PET-OMat-S (machine-learned potential) run on CsRb4Ca2As3 (I4/mmm) finished: unit cell volume = 762.5 Å³, number of atoms in the cell = 20
r²SCAN run on Ba3Sr4Ge13 (P3) finished: unit cell volume = 541.4 Å³, number of atoms in the cell = 20, volume per atom = 27.07 Å³
PBE+U run on Gd2Ru2O7 (I41/amd) finished: unit cell volume (44 atoms) = 547.4 Å³
GGA-PBEsol run on TiNbO4 (Pc) finished: unit cell volume = 132.7 Å³, number of formula units Z = 2, volume per atom = 11.06 Å³